Simulation summary

Compound, Space group, Method, Result
CaFe2P2, I4/mmm, r2SCAN, root-mean-square displacement of Ca along one axis at 0 K 0.054 Å; root-mean-square displacement of Fe along one axis at 0 K 0.042 Å; root-mean-square displacement of P along one axis at 0 K 0.049 Å
HfTi2Pt4Sb4, "I-42m, #121", r2SCAN, root-mean-square displacement of Hf along one axis at 0 K 0.028 Å; root-mean-square displacement of Ti along one axis at 0 K 0.041 Å; root-mean-square displacement of Pt along one axis at 0 K 0.030 Å; root-mean-square displacement of Sb along one axis at 0 K 0.033 Å
Al2SnTe, "I-42d, #122", r2SCAN+rVV10, root-mean-square displacement of Al along one axis at 0 K 0.057 Å; root-mean-square displacement of Sn along one axis at 0 K 0.042 Å; root-mean-square displacement of Te along one axis at 0 K 0.040 Å
SrLa3Mn3CrO12, "R3, #146", r2SCAN+U, root-mean-square displacement of Sr along one axis at 0 K 0.040 Å; root-mean-square displacement of La along one axis at 0 K 0.034 Å; root-mean-square displacement of Mn along one axis at 0 K 0.035 Å; root-mean-square displacement of Cr along one axis at 0 K 0.035 Å; root-mean-square displacement of O along one axis at 0 K 0.059 Å